r2SCAN with HSE06 band edges run on beta-trilithium tantalate [C2/c], O self-interstitial finished: no. of unpaired e⁻ (charge +2) = 0.00, no. of unpaired e⁻ (charge +1) = 1, no. of unpaired e⁻ (charge 0) = 0.00, no. of unpaired e⁻ (charge -2) = 0.00
r2SCAN with HSE06 band edges run on WIn₆O₁₂ [R3̄], In vacancy finished: no. of unpaired e⁻ (charge +3) = 0.00, no. of unpaired e⁻ (charge +2) = 1, no. of unpaired e⁻ (charge +1) = 2, no. of unpaired e⁻ (charge 0) = 1, no. of unpaired e⁻ (charge -1) = 0.00, no. of unpaired e⁻ (charge -3) = 0.00
r2SCAN+rVV10 with HSE06 band edges run on ordered Hg₀.₅Cd₀.₅Te [Pmn2₁], Mn at the Cd position finished: no. of unpaired e⁻ (charge 0) = 5
r2SCAN with HSE06 band edges run on scheelite-type CaMoO4 [I41/a], Nb on Mo's site (remark: further charges may be stable) finished: no. of unpaired e⁻ (charge +1) = 0.00, no. of unpaired e⁻ (charge 0) = 1, no. of unpaired e⁻ (charge -1) = 0.00